First-principles data

r²SCAN with HSE06 band edges gives a Ba(Ca) center in CaBa3Si2 (Ibam) (in the growth that favours it most) a formation energy in the +1 charge state with the Fermi level at the valence band maximum of 0.78 eV and a formation energy in the 0 charge state with the Fermi level at the valence band maximum of 0.38 eV.
r²SCAN with HSE06 band edges gives an In(Zn) center in ZnRb2H4 (Pnma) (in equilibrium with the phases into which the crystal would decompose) a formation energy in the +1 charge state with the Fermi level at the valence band maximum of -1.42 eV, a formation energy in the 0 charge state with the Fermi level at the valence band maximum of 2.38 eV and a formation energy in the -1 charge state with the Fermi level at the valence band maximum of 6.26 eV.